Calculated properties

When K2NaErBr6 (P21/c) is calculated with r2SCAN+rVV10, the number of 3p electrons per potassium atom in filled states is 6.0, the centroid of the occupied K 3p PDOS (E_VBM = 0) is -11.56 eV, the number of 5d electrons per erbium atom in filled states is 1.7, the number of 4p electrons per bromine atom in filled states is 5.6 and the centroid of the occupied Br 4p PDOS (E_VBM = 0) is -0.94 eV. We ran r²SCAN on BaCuAl (Pnma) and found that its unscreened free-electron (Drude) plasma energy is 1.79 eV, its minimum unscreened ħω_p over polarizations is 1.62 eV, its lowest plasmon frequency is 10.54 eV, its −ε_1/ε_2 at 633 nm is 0.16, its solar absorptance α_s (opaque) is 42 % and its fraction of daylight transmitted by a 10-nm-thick film is 23 %.